Computed values

hexagonal GST225 (space group #164) by r2SCAN+rVV10 shifted to the HSE06 gap -> ordinary index no at 589 nm (E ⊥ c) 5.03, refractive index along the c axis at 589 nm 5.11; vs measured: Ge2Sb2Te5 (hexagonal, P-3m1): refractive index 3.9 (film, at 650 nm)
SrTa2O11P2 (space group #166) by r2SCAN shifted to the HSE06 gap -> ordinary index no at 589 nm (E ⊥ c) 1.86, refractive index along the c axis at 589 nm 1.85
SrLiB9O15 (space group #161) by r2SCAN shifted to the HSE06 gap -> ordinary index no at 589 nm (E ⊥ c) 1.54, refractive index along the c axis at 589 nm 1.56
NaAs4O6At (space group P6/mmm) by r2SCAN+rVV10 shifted to the HSE06 gap -> ordinary index no at 589 nm (E ⊥ c) 2.30, refractive index along the c axis at 589 nm 2.10
MoWO6 (space group #38) by r2SCAN shifted to the HSE06 gap -> refractive index for 589 nm light polarised parallel to the a-axis 2.49, refractive index along the b axis at 589 nm 2.41, refractive index along the c axis at 589 nm 2.23
HfYF7 (space group #4) by r2SCAN shifted to the HSE06 gap -> n(589 nm) at 6° from the a axis 1.47, refractive index along the b axis at 589 nm 1.47, refractive index (589 nm, nearly ⊥ ab plane) 1.48
Cr2ZnBaO8 (space group #148) by r2SCAN shifted to the HSE06 gap -> ordinary index no at 589 nm (E ⊥ c) 2.25, refractive index along the c axis at 589 nm 2.18
RaPb4Se5 (space group Immm) by r2SCAN+rVV10 shifted to the HSE06 gap -> refractive index for 589 nm light polarised parallel to the a-axis 4.50, refractive index along the b axis at 589 nm 4.68, refractive index along the c axis at 589 nm 4.24
Sn2MgBr6 (space group #12) by r2SCAN+rVV10 shifted to the HSE06 gap -> principal index of refraction at λ = 589 nm with vibration direction 21° from c 2.28, refractive index along the b axis at 589 nm 2.37, n(589 nm) at 20° from the a axis 2.38
NiRhF6 (space group R-3) by r2SCAN+U shifted to the HSE06 gap -> ordinary index no at 589 nm (E ⊥ c) 2.01, refractive index along the c axis at 589 nm 2.16
CrCoCsF6 (space group #12) by r2SCAN+U shifted to the HSE06 gap -> principal index of refraction at λ = 589 nm with vibration direction 6° from c 1.54, refractive index at 589 nm nearly parallel to a* 1.56, refractive index along the b axis at 589 nm 1.56
CuAsP (space group #14) by r2SCAN shifted to the HSE06 gap -> n(589 nm) at 55° from the a axis 4.33, principal index of refraction at λ = 589 nm with vibration direction 34° from c 4.81, refractive index along the b axis at 589 nm 4.95
C18H22CuN4O8 (space group #2) by r2SCAN+rVV10 shifted to the HSE06 gap -> n(589 nm) at 61° from the a axis 1.51, principal index of refraction at λ = 589 nm with vibration direction 27° from c 1.86, n(589 nm) at 29° from the a axis 1.89
Pb3CaBr8 (space group #166) by r2SCAN shifted to the HSE06 gap with spin–orbit coupling -> ordinary index no at 589 nm (E ⊥ c) 2.31, refractive index along the c axis at 589 nm 2.22
NiRhF4 (space group P-1) by r2SCAN+U shifted to the HSE06 gap -> refractive index n at 39° from [010] (λ = 589 nm) 1.77, n(589 nm) at 45° from the a axis 1.81, principal index of refraction at λ = 589 nm with vibration direction 43° from c 2.22
CrCaO2Br (space group #12) by r2SCAN+U shifted to the HSE06 gap -> principal index of refraction at λ = 589 nm with vibration direction 4° from c 1.94, refractive index along the b axis at 589 nm 1.99, refractive index at 589 nm nearly parallel to a* 1.99
Ce3GeO8 (space group #121) by r2SCAN shifted to the HSE06 gap -> ordinary index no at 589 nm (E ⊥ c) 2.43, refractive index along the c axis at 589 nm 2.45
Tl2Ca4O9C (space group #44) by r2SCAN shifted to the HSE06 gap -> refractive index for 589 nm light polarised parallel to the a-axis 2.04, refractive index along the b axis at 589 nm 2.07, refractive index along the c axis at 589 nm 2.06
VSrO3 (space group #127) by r2SCAN+U shifted to the HSE06 gap -> ordinary index no at 589 nm (E ⊥ c) 2.88, refractive index along the c axis at 589 nm 2.50
Ba2As6O11 (space group #1) by r2SCAN shifted to the HSE06 gap -> principal index of refraction at λ = 589 nm with vibration direction 5° from c 1.90, n(589 nm) at 27° from the a axis 1.98, refractive index n at 25° from [010] (λ = 589 nm) 2.00
β-selenium(I) bromide by r2SCAN+rVV10 shifted to the HSE06 gap -> refractive index along the b axis at 589 nm 2.35, principal index of refraction at λ = 589 nm with vibration direction 12° from c 2.47, n(589 nm) at 18° from the a axis 2.96
LiSrInO3 (space group P21/m) by r2SCAN shifted to the HSE06 gap -> n(589 nm) at 24° from the a axis 1.88, principal index of refraction at λ = 589 nm with vibration direction 39° from c 1.90, refractive index along the b axis at 589 nm 1.91
SnRb2Te2Se (space group #2) by r2SCAN+rVV10 shifted to the HSE06 gap -> n(589 nm) at 15° from the a axis 2.25, principal index of refraction at λ = 589 nm with vibration direction 35° from c 2.45, refractive index n at 35° from [010] (λ = 589 nm) 2.64
Tl2GeBr4 (space group C2/m) by r2SCAN+rVV10 shifted to the HSE06 gap -> n(589 nm) at 17° from the a axis 2.52, refractive index along the b axis at 589 nm 2.61, principal index of refraction at λ = 589 nm with vibration direction 43° from c 2.71